First-principles data

| Compound | Space group | Case | Theory | Remark | Result |
|---|---|---|---|---|---|
| CdZnGe2As4 | I-4 | - | optPBE-vdW | - | volume per atom 25 Å³ per atom |
| InGaSe$_3$ | P6$_1$ | - | DFT-HSE06 | - | calculated electronic band gap 2.3 eV |
| GdCuO2 | P63/mmc | at 600 K | DFT-r2SCAN | - | cutoff frequency for 50% of the phonon heat transport 43 cm-1; cutoff frequency for 90% of the phonon heat transport 124 cm-1 |
| Zr3Sn4Sb2 | C2 | - | DFT-r2SCAN | - | Re(ε) at 633 nm 3.8; imaginary part of the relative permittivity at 633 nm 31 |
| cobalt triphosphide | Im$\bar{3}$ | O$_{\mathrm{P}}$ center, growth conditions giving the lowest defect formation energy | r²SCAN with HSE06 band edges | - | formation energy at the VBM for charge state 0 2.09 eV; formation energy at the VBM for charge state -1 2.10 eV |
| TlSmSe$_2$ | R$\bar{3}$m | - | r²SCAN+rVV10 | - | average Bader charge of Tl 0.57 e; average Bader charge of Sm 1.86 e; average Bader charge of Se -1.21 e |
| La3Mg4In4 | Immm | - | DFT-r2SCAN | - | elastic modulus c$_{44}$ 32.6 GPa; elastic modulus c$_{55}$ 39.8 GPa; elastic modulus c$_{66}$ 52.2 GPa |
| bismuth monotelluride | R$\bar{3}$m | wavelength: 633, thickness: 10 | DFT-r2SCAN | - | CIELAB yellow-blue coordinate b* -5; chroma C* 5; solar absorptivity of a planar surface 41 %; T$_{vis}$ (daylight, 10 nm thick film) 9 %; hyperbolic window width ΔE 0.00 eV; reflectance contrast between polarisations at 633 nm 4 points |
| LaNi$_2$Al$_3$ | P6/mmm | spin-orbit: if heavy | linear response in r²SCAN | - | electron-phonon coupling parameter λ$_{el}$-ph 0.57 |
| InGa$_2$P$_2$Sb (010) | Imm2 | 8.2 Å slab | DFT-PBEsol | - | calculated E$_g$^dir 0.321 eV |
| wolframite-type magnesium tungsten oxide | - | - | DFT-PBEsol | - | lowest zone-center optical phonon frequency (negative if imaginary) 97.07 cm-1 |
| Ca$_2$YbTe$_3$ | P$\bar{3}$m1 | - | DFT-HSE06 | - | calculated electronic band gap 1.5 eV |
| Zr$_3$PdAu$_5$Al$_3$ | Imm2 | - | PET-OMat-S (machine-learned potential) | - | lowest zone-center optical phonon frequency (negative if imaginary) 29.46 cm-1 |
| CoZnSb | F$\bar{4}$3m | Sb$_{\mathrm{i}}$ (q = 0) center, periodic cell with 24 atoms | DFT (LDA) | - | D(E) averaged from about 0.4 eV below to about 0.4 eV above E$_F$ 0.634 states/eV per atom |
| TaIr$_5$Al$_4$ | P4/mmm | - | DFT-r2SCAN | - | unscreened free-carrier plasma energy ħω_p 5.33 eV; unscreened plasma energy (minimum over polarisation directions) 5.20 eV; solar absorptivity of the opaque material 47 %; T$_{vis}$ of a 10 nm film 30 %; spectral width of the hyperbolic regime 0.00 eV; average imaginary part of the interband relative permittivity (800–2500 nm) 16 |
| wurtzite-derived zinc silicon nitride | - | - | DFT-r2SCAN | - | main Raman peak position 648 cm-1; % of total integrated Raman intensity in the dominant peak 19; Raman efficiency of the strongest peak 8.1 ×10⁻⁹ per cm per sr; differential Raman cross section per unit volume summed over all lines 44 ×10⁻⁹ per cm per sr; average high-frequency dielectric constant ε$_∞$ 4.80 |
| Mn$_2$AlO$_2$F$_3$ | Pc | - | r²SCAN+U | - | ρ 4.01 g cm⁻³; ΔE vs. competing phases 71 meV/atom |
| K$_2$SrNpTe$_4$ | P2/m | - | r²SCAN+rVV10 | - | maximum sphere-projected spin moment 3.30 μ_B |
| Cr2Ag2SbS6 | C2/m | - | HLE17 | - | magnetization M 0.5 μ_B/atom |
| ordered Cd$_{0.5}$Zn$_{0.5}$As$_2$ | P4$_1$ | temperature: 900, bands: hse06, carriers: holes, doping: 19 | r²SCAN's bands fitted to HSE06's (with spin-orbit coupling) | - | band-gap energy of the bands employed, from HSE06 with spin-orbit coupling (SOC) 1.56 eV |
| RbKHfTaON$_3$ | Pbca | temperature: 300 | Boltzmann equation in r²SCAN | - | direction-averaged lattice contribution to the thermal conductivity at 300 K from Boltzmann transport theory at the r2SCAN level 0.96 W/m·K; average frequency-normalised phonon broadening at 300 K at the r2SCAN level 4.9 %; wave-like tunneling fraction of the lattice thermal conductivity at 300 K calculated with r2SCAN 51 % |
| Ca$_2$Al$_2$Hf$_2$O$_9$ | Pbcn | self-localized electron | DFT-r2SCAN | - | E$_{ST}$ 0.68 eV; depth of the level below the bottom of the conduction band 1.93 eV; lattice deformation energy 1.25 eV; hopping activation energy E$_a$ 0.12 eV |
| hP12-tungsten diboride (10$\bar{1}$0) | - | outermost layer half a layer of B, subsurface W$_2$B$_3$ | DFT-r2SCAN | - | vacuum work function 4.9 eV |
| NiPd$_3$Sb$_2$ | Cmc2$_1$ | - | DFT-HSE06 | - | calculated energy gap including spin-orbit interaction 0.00 eV |
| SrPb$_5$Te$_6$ | C2/m | - | r²SCAN+rVV10 | - | average Bader charge of Sr 1.46 e; average Bader charge of Pb 0.78 e; average Bader charge of Te -0.90 e |
| Mg2ZrCu9 | R-3m | - | DFT-r2SCAN | - | average QTAIM atomic volume of Mg 6.1 Å3; average QTAIM atomic volume of Zr 15.3 Å3; average QTAIM atomic volume of Cu 15.3 Å3 |
| CdSbO$_3$ | R3 | In$_{\mathrm{Cd}}$ center (site 1 of 2), substituted fraction x = 1/8 | r²SCAN-L | - | calculated maximum gap around the Fermi energy 1.027 eV; calculated energy of the lowest unoccupied state relative to the highest occupied state 0.000 eV |
| Hg$_3$AsS$_4$Br | P6$_3$mc | - | DFT-HSE06 | - | ion-clamped dielectric constant 6.10; index of refraction (n) 2.47; linear birefringence 0.490; reflectance in the transparent region below the gap 0.179; α$_e$ 35.3 Å³ per formula unit |
| amorphous (HfO$_2$)$_{0.84}$(Ta$_2$O$_5$)$_{0.064}$(SiO$_2$)$_{0.096}$ | - | - | r²SCAN with HSE06's shift | a learned potential made the glass | calculated optical band gap E$_g$ from the Tauc plot 5.183 eV; index of refraction (n) for 633 nm light 2.061 |
| hexagonal NdH₃O₃ | - | - | DFT-PBEsol | - | D(E) averaged from about 0.4 eV below to about 0.4 eV above E$_F$ 0.797 states/eV per atom; spin polarization around the Fermi energy 100 %; max. atomic spin moment m$_s$ 2.927 μ_B |
| KFeInF$_6$ | C2/c | - | r²SCAN+U | - | splitting between the top valence band and the next same-spin band 0.00 eV; absolute energy difference between the majority- and minority-spin VBMs 1.93 eV |
| Ti$_3$Sb on amorphous ZrO$_2$ | - | - | DFT-r2SCAN | a learned potential made the glass; this method failed a lab check: effective work function on HfO₂ | effective gate work function φ$_m$,eff 3.758 eV |